MgAu<sub>3</sub>B in #38
functional: r²SCAN
unit cell volume (Z = 2): 165.7 Å³

Sr<sub>3</sub>LaAl<sub>8</sub> in #63
functional: r²SCAN
unit cell volume (Z = 4): 1191 Å³
volume per atom: 24.81 Å³

rock-salt PbSe
functional: rMS-RPBEl
unit cell volume: 238.1 Å³
number of formula units Z: 4

Sc<sub>4</sub>NiRh in #97
functional: r²SCAN
unit cell volume: 233.8 Å³
number of formula units Z: 2